With OFR2, we obtain for AgInSn3 [C2/m, no. 12] a density of states within about 0.2 eV of the Fermi energy of 0.462 states/eV per atom. Calculations on Fe7Ga [I4/mmm, no. 139] (+1.5% biaxial strain in the (110) plane) with r2SCAN meta-GGA yield a density of states within about 0.2 eV of the Fermi energy of 0.514 states/eV per atom, a spin polarisation near the Fermi level of -37.86 %, a maximum atom-resolved spin moment of 2.734 μ_B, a strain-induced change in total energy of 1.640 meV atom⁻¹ and an average in-plane stress (tensile positive) of 1.831 GPa. Calculations on SrAgZn2Si2 [P-3m1] with BEEF-vdW yield a density of states within about 0.2 eV of the Fermi energy of 0.459 states/eV per atom. Calculations on HfPtCuIn [F-43m] with HISS yield a density of states within about 0.2 eV of the Fermi energy of 0.216 states/eV per atom and a mean magnitude of the group velocity on the Fermi surface of 5.546 10⁵ m/s.